Within r²SCAN, CeYS3 [Pnma, orthorhombic] is found to have an electron mass parallel to the b-axis of 0.55 mₑ, an electron mass parallel to the a-axis of 0.78 mₑ and an electron effective mass along c of 0.84 mₑ.

NH4ZrF5·H2O [P21/c] was studied in r²SCAN+rVV10, where its electron mass parallel to the a-axis equals 12 mₑ.

CsLi2P [Pmmn, orthorhombic] was studied in r²SCAN+rVV10, where its electron mass parallel to the b-axis equals 0.31 mₑ, its electron effective mass along c equals 0.33 mₑ and its electron mass parallel to the a-axis equals 0.43 mₑ.

Within r²SCAN+rVV10, TlPmGeCl6 [P-31c, trigonal] is found to have an in-plane (ab) electron effective mass of 2.4 mₑ and an electron effective mass along c of 2.1 mₑ.